Calculated properties

non-crystalline La-doped HfO<sub>2</sub> (9 cation % La) | r2SCAN+rVV10 (remark: a learned potential made the glass; this method failed its lab check; its conductivities tend to be low) | AF thermal conductivity at 600 K: 0.980 W m-1 K-1
non-crystalline Ta-Ti-La-Nb-O (cation ratio Ta:Ti:La:Nb = 50:24:15:11) | r2SCAN+rVV10 (remark: a learned potential made the glass; this method failed its lab check; its conductivities tend to be low) | AF thermal conductivity at 100 K: 0.379 W m-1 K-1 | AF thermal conductivity at 150 K: 0.514 W m-1 K-1 | AF thermal conductivity at 200 K: 0.612 W m-1 K-1 | AF thermal conductivity at 250 K: 0.684 W m-1 K-1 | AF thermal conductivity at 400 K: 0.804 W m-1 K-1 | AF thermal conductivity at 500 K: 0.844 W m-1 K-1
non-crystalline In-Ga-Zn-Sn-O (cation ratio In:Ga:Zn:Sn = 39:30:19:12) | r2SCAN+rVV10 (remark: a learned potential made the glass; this method failed its lab check; its conductivities tend to be low) | AF thermal conductivity at 600 K: 0.898 W m-1 K-1
non-crystalline Ti-Al-Hf-O (cation ratio Ti:Al:Hf = 42:29:29) | r2SCAN+rVV10 (remark: a learned potential made the glass; this method failed its lab check; its conductivities tend to be low) | AF thermal conductivity at 600 K: 1.22 W m-1 K-1
non-crystalline Nb-La-O (cation ratio Nb:La = 58:42) | r2SCAN+rVV10 (remark: a learned potential made the glass; this method failed its lab check; its conductivities tend to be low) | AF thermal conductivity at 600 K: 0.780 W m-1 K-1
non-crystalline In-Ge-Sn-Zn-O (cation ratio In:Ge:Sn:Zn = 46:22:19:13) | r2SCAN+rVV10 (remark: a learned potential made the glass; this method failed its lab check; its conductivities tend to be low) | AF thermal conductivity at 600 K: 0.856 W m-1 K-1
non-crystalline germanium-silicon-arsenic-selenium (19 at.% Ge, 22 at.% Si, 29 at.% As and 30 at.% Se) | r2SCAN+rVV10 (remark: a learned potential made the glass; this method failed its lab check; its conductivities tend to be low) | AF thermal conductivity at 100 K: 0.179 W m-1 K-1 | AF thermal conductivity at 150 K: 0.193 W m-1 K-1 | AF thermal conductivity at 200 K: 0.200 W m-1 K-1 | AF thermal conductivity at 250 K: 0.203 W m-1 K-1 | AF thermal conductivity at 400 K: 0.208 W m-1 K-1 | AF thermal conductivity at 500 K: 0.209 W m-1 K-1
non-crystalline Sn-In-Ga-Al-O (cation ratio Sn:In:Ga:Al = 57:20:14:9) | r2SCAN+rVV10 (remark: a learned potential made the glass; this method failed its lab check; its conductivities tend to be low) | AF thermal conductivity at 600 K: 0.933 W m-1 K-1
non-crystalline Si/Zr-doped Al<sub>2</sub>O<sub>3</sub> (12 cation % Si and 12 cation % Zr) | r2SCAN+rVV10 (remark: a learned potential made the glass; this method failed its lab check; its conductivities tend to be low) | AF thermal conductivity at 600 K: 1.55 W m-1 K-1
non-crystalline Sn-Ga-In-Zn-O (cation ratio Sn:Ga:In:Zn = 38:26:20:16) | r2SCAN+rVV10 (remark: a learned potential made the glass; this method failed its lab check; its conductivities tend to be low) | AF thermal conductivity at 600 K: 0.932 W m-1 K-1
non-crystalline (Sn<sub>0.5</sub>Si<sub>0.3</sub>Ge<sub>0.2</sub>)O<sub>2</sub> | r2SCAN+rVV10 (remark: a learned potential made the glass; this method failed its lab check; its conductivities tend to be low) | AF thermal conductivity at 600 K: 0.697 W m-1 K-1
non-crystalline IZO (Zn:In = 76:24) | r2SCAN+rVV10 (remark: a learned potential made the glass; this method failed its lab check; its conductivities tend to be low) | AF thermal conductivity at 100 K: 0.481 W m-1 K-1 | AF thermal conductivity at 150 K: 0.612 W m-1 K-1 | AF thermal conductivity at 200 K: 0.698 W m-1 K-1 | AF thermal conductivity at 250 K: 0.756 W m-1 K-1 | AF thermal conductivity at 400 K: 0.842 W m-1 K-1 | AF thermal conductivity at 500 K: 0.867 W m-1 K-1
non-crystalline Si/La-doped GeO<sub>2</sub> (10 cation % Si and 5 cation % La) | r2SCAN+rVV10 (remark: a learned potential made the glass; this method failed its lab check; its conductivities tend to be low) | AF thermal conductivity at 100 K: 0.380 W m-1 K-1 | AF thermal conductivity at 150 K: 0.478 W m-1 K-1 | AF thermal conductivity at 200 K: 0.536 W m-1 K-1 | AF thermal conductivity at 250 K: 0.576 W m-1 K-1 | AF thermal conductivity at 400 K: 0.641 W m-1 K-1 | AF thermal conductivity at 500 K: 0.663 W m-1 K-1
non-crystalline Hf<sub>32.8</sub>Lu<sub>4.7</sub>Al<sub>2</sub>O<sub>30.3</sub>N<sub>30.3</sub> | r2SCAN+rVV10 (remark: a learned potential made the glass; this method failed its lab check; its conductivities tend to be low) | AF thermal conductivity at 100 K: 0.399 W m-1 K-1 | AF thermal conductivity at 150 K: 0.535 W m-1 K-1 | AF thermal conductivity at 200 K: 0.642 W m-1 K-1 | AF thermal conductivity at 250 K: 0.722 W m-1 K-1 | AF thermal conductivity at 400 K: 0.854 W m-1 K-1 | AF thermal conductivity at 500 K: 0.896 W m-1 K-1
non-crystalline Hf<sub>37</sub>O<sub>40.9</sub>N<sub>22</sub> | r2SCAN+rVV10 (remark: a learned potential made the glass; this method failed its lab check; its conductivities tend to be low) | AF thermal conductivity at 100 K: 0.420 W m-1 K-1 | AF thermal conductivity at 150 K: 0.568 W m-1 K-1 | AF thermal conductivity at 200 K: 0.682 W m-1 K-1 | AF thermal conductivity at 250 K: 0.766 W m-1 K-1 | AF thermal conductivity at 400 K: 0.905 W m-1 K-1 | AF thermal conductivity at 500 K: 0.948 W m-1 K-1
non-crystalline Si-Al-Ca-Ge-O (cation ratio Si:Al:Ca:Ge = 63:17:10:10) | r2SCAN+rVV10 (remark: a learned potential made the glass; this method failed its lab check; its conductivities tend to be low) | AF thermal conductivity at 600 K: 0.987 W m-1 K-1
non-crystalline Zn-Ge-In-O (cation ratio Zn:Ge:In = 50:30:20) | r2SCAN+rVV10 (remark: a learned potential made the glass; this method failed its lab check; its conductivities tend to be low) | AF thermal conductivity at 600 K: 0.746 W m-1 K-1
amorphous Zn50In39Sn11 oxide | r2SCAN+rVV10 (remark: a learned potential made the glass; this method failed its lab check; its conductivities tend to be low) | AF thermal conductivity at 600 K: 0.853 W m-1 K-1
non-crystalline (Si<sub>0.79</sub>Ti<sub>0.21</sub>)O<sub>2</sub> | r2SCAN+rVV10 (remark: a learned potential made the glass; the cells have voids; this method failed its lab check; its conductivities tend to be low) | AF thermal conductivity at 600 K: 1.06 W m-1 K-1
non-crystalline Hf-Ge-Ta-O (cation ratio Hf:Ge:Ta = 59:22:19) | r2SCAN+rVV10 (remark: a learned potential made the glass; this method failed its lab check; its conductivities tend to be low) | AF thermal conductivity at 600 K: 0.881 W m-1 K-1
non-crystalline Sn-Ga-Al-O (cation ratio Sn:Ga:Al = 40:36:24) | r2SCAN+rVV10 (remark: a learned potential made the glass; this method failed its lab check; its conductivities tend to be low) | AF thermal conductivity at 600 K: 1.01 W m-1 K-1
non-crystalline Ta-Hf-Si-O (cation ratio Ta:Hf:Si = 57:36:7) | r2SCAN+rVV10 (remark: a learned potential made the glass; this method failed its lab check; its conductivities tend to be low) | AF thermal conductivity at 100 K: 0.356 W m-1 K-1 | AF thermal conductivity at 150 K: 0.478 W m-1 K-1 | AF thermal conductivity at 200 K: 0.568 W m-1 K-1 | AF thermal conductivity at 250 K: 0.634 W m-1 K-1 | AF thermal conductivity at 400 K: 0.749 W m-1 K-1 | AF thermal conductivity at 500 K: 0.788 W m-1 K-1
amorphous Ge37Te56Se7 | r2SCAN+rVV10 (remark: a learned potential made the glass; this method failed its lab check; its conductivities tend to be low) | AF thermal conductivity at 600 K: 0.139 W m-1 K-1
non-crystalline (Zr<sub>0.95</sub>Ti<sub>0.05</sub>)O<sub>2</sub> | r2SCAN+rVV10 (remark: a learned potential made the glass; this method failed its lab check; its conductivities tend to be low) | AF thermal conductivity at 600 K: 1.28 W m-1 K-1